Calculations on LiMgCd [Pnma] with r2SCAN yield a net moment of 0.00 μB/atom. Calculations on ZrNI [#15] with r2SCAN+rVV10 yield a static permittivity of 14.8. With PBEsol, we obtain for hcp Sc a density of states within about 0.2 eV of the Fermi level of 1.935 states/eV per atom, a mean Fermi velocity of 2.365 10⁵ m/s, a Drude plasma energy (mean over directions) of 3.940 eV, a Drude plasma energy (in the basal plane) of 3.214 eV, a Drude plasma energy (along c) of 5.091 eV and a resistivity times mean free path, ρλ (mean over directions) of 8.703 10⁻¹⁶ Ω m². With PBE, we obtain for LiYbAs [#194] a volume of 20.0 Å³/atom. Calculations on WSTe [#216] with PET-OMAD-S (machine-learned potential) (remark: without LO-TO splitting) yield a top optical phonon of 414 cm-1. Calculations on La3GdO6 [P-3m1] with r2SCAN yield a density of 7.00 g/cm³, an energy above competing phases of 19 meV/atom and a cohesive energy of 6.96 eV/atom. Calculations on TiP2 [#191] with PBEsol yield a density of 4.321 g/cm³, a mean distance to the nearest neighbour of 2.497 Å, a lattice constant a of 4.085 Å, a lattice constant c of 2.920 Å and a mean distance from the P site to its 3 nearest neighbours of 2.358 Å. Measurements on TiP2 (phase not stated) find a density of 4.272 g/cm³ (X-ray). With PBE, we obtain for NaMgSi [#129] a density of 1.77 g/cm³, an energy above competing phases of 130 meV/atom, a cohesive energy of 2.33 eV/atom and a states at Fermi level of 0.62 per eV per atom. Calculations on ordered AlAs0.5Sb0.5 [#115] (-2% biaxial strain in the (001) plane) with PET-OMat-S (machine-learned potential) yield an energy relative to the unstrained cell of 6.128 meV/atom and a mean in-plane stress, positive in tension of -1.875 GPa. Calculations on InPS4 [I-4] (temperature: 300) with Boltzmann equation in PET-MAD (on a structure that the potential relaxed and DFT didn't) yield a free path beyond which half of the heat is carried at 300 K by the Boltzmann equation in a learned potential of 38.9 nm. Calculations on L12 TiCo3 [#221] with PBEsol (remark: the magnetic order is undecided) yield a largest atomic moment of 0.25 μB, a magnetisation of 0.17 T, a size of the spin polarisation at Fermi level of 33 % and a lead of parallel spins over the best other order of 1 meV per magnetic atom. Calculations on Na2Au [I4/mmm] with PBE yield a net moment of 0.00 μB/atom.